Computed values

* orthorhombic Se1 Te2 Zn3 [Imm2]: SevenNet-0 (machine-learned potential) volume of the conventional unit cell 330.2 Å³, number of atoms in the cell 12, volume per atom 27.51 Å³
* orthorhombic Al1 Ir1 Ru1 Ta1 [Pmmm]: rMS-RPBEl volume of the conventional unit cell (Z = 1) 59.16 Å³